[r2SCAN] vacancy-ordered double perovskite Cs2SnBr6 (Fm-3m): volume of the conventional unit cell (36 atoms) = 1326 Å³
[r2SCAN+rVV10] orthorhombic InPtTe (Pbca): unit cell volume = 546.2 Å³, number of formula units Z = 8, volume per atom = 22.76 Å³
[r2SCAN+U] monoclinic Ba2CoP2O8 (P21/c): unit-cell volume (52 atoms) = 764.9 Å³, volume per atom = 14.71 Å³
[PBEsol] triclinic SrBaC4 (P-1): cell volume V = 246.8 Å³, number of formula units Z = 2
[PET-OMat-S (machine-learned potential)] L12 Pd3Mn: volume of the conventional unit cell = 60.23 Å³, number of formula units Z = 1, volume per atom = 15.06 Å³
[r2SCAN] orthorhombic Ti2Ba2Te5 (P212121): conventional cell volume (72 atoms) = 2493 Å³, volume per atom = 34.62 Å³
[PET-OMat-S+D3(BJ) (machine-learned potential)] trigonal ordered Sc0.5Al0.5N (P3m1): volume of the conventional unit cell (12 atoms) = 147.5 Å³
[PBEsol] rhombohedral Sc2AsSb (R-3m): unit cell volume (hexagonal axes) = 264.9 Å³, number of formula units Z = 3, volume per atom = 22.07 Å³
[r2SCAN] monoclinic ZnMgPoTe (Cc): unit cell volume = 522.1 Å³, number of atoms in the cell = 16
[r2SCAN+rVV10] orthorhombic Th2TlTe6 (Immm): unit cell volume = 639.5 Å³, number of atoms in the cell = 18, volume per atom = 35.53 Å³
[rVV10] trigonal HfSn2S3Se3 (P3m1): unit-cell volume (Z = 1) = 225.6 Å³
[PBE] tetragonal Ti2CuScO6 (I-42m): unit cell volume = 214.1 Å³, number of atoms in the cell = 20
[r2SCAN-L] tetragonal LiNaRb2Te2 (P-4m2): cell volume V = 206.3 Å³, number of atoms in the cell = 6
[WC] orthorhombic Al2InAsSb2 (Imm2): cell volume V = 349.2 Å³, number of formula units Z = 2, volume per atom = 29.10 Å³
[PBEsol] orthorhombic Au4TiHf3 (Fmm2): cell volume = 584.7 Å³, number of formula units Z = 4
[PET-OMat-S (machine-learned potential)] tetragonal ZnMgSe2 (P-4m2): unit cell volume = 101.1 Å³, number of formula units Z = 1, volume per atom = 25.28 Å³